## Y$_2$In$_3$Al$_3$ (Pmmm)
MACE-MPA-0 (machine-learned potential) results
cell volume: 178.2 Å³
number of atoms in the cell: 8